Calculated properties

Compound  Space group  Method  Result
orthorhombic Sn₂Ag₇Mg₂Sb  Cmmm  DFT (r2SCAN)  average net Bader charge per Mg atom 1.55 e; average net Bader charge per Ag atom -0.31 e; average net Bader charge per Sn atom -0.43 e; average net Bader charge per Sb atom -0.05 e
monoclinic InNaTeSe  Cc  r2SCAN+rVV10  average net Bader charge per Na atom 0.86 e; average net Bader charge per In atom 1.01 e; average net Bader charge per Te atom -0.86 e; average net Bader charge per Se atom -1.00 e
tetragonal Ga₂CuRhLa  I4̄m2  DFT (r2SCAN)  average net Bader charge per La atom 1.56 e; average net Bader charge per Rh atom -0.96 e; average net Bader charge per Cu atom -0.35 e; average net Bader charge per Ga atom -0.13 e
tetragonal Mn₂Ac₂O₃Se₂  I4/mmm  DFT (r2SCAN)  average net Bader charge per Mn atom 1.27 e; average net Bader charge per Ac atom 2.18 e; average net Bader charge per O atom -1.43 e; average net Bader charge per Se atom -1.31 e